We ran r2SCAN+D3(BJ) on Hf$_4$InGaO$_2$ (P$\bar{6}$m2) and found that its conventional cell volume is 125.9 Å³, its number of formula units Z is 1 and its volume per atom is 15.73 Å³.
When La$_4$AsPSe$_2$ (P2/m) is calculated with r2SCAN+rVV10, the conventional cell volume (8 atoms) is 226.6 Å³ and the volume per atom is 28.33 Å³.
We ran MACE-MPA-0 (machine-learned potential) on Hf2NbO6 (P-3m1) and found that its conventional cell volume is 97.19 Å³, its number of atoms in the cell is 9 and its volume per atom is 10.80 Å³.
When W4Se7S (Cm) is calculated with PBE+D3(BJ), the conventional cell volume (24 atoms) is 469.6 Å³.
When Cd₂EuSb₂ (#164) is calculated with PBEsol, the conventional cell volume (5 atoms) is 142.1 Å³.
We ran PBEsol on Ag$_3$PdZn$_4$ (R$\bar{3}$m) and found that its conventional cell volume (hexagonal axes, 24 atoms) is 359.5 Å³ and its volume per atom is 14.98 Å³.
We ran r2SCAN on PuGa$_3$ (Pm$\bar{3}$m) and found that its conventional cell volume is 76.70 Å³, its number of atoms in the cell is 4 and its volume per atom is 19.18 Å³.
When NbRe2S3Se3 (P3m1) is calculated with r2SCAN+D3(BJ), the conventional cell volume is 176.5 Å³ and the number of formula units Z is 1.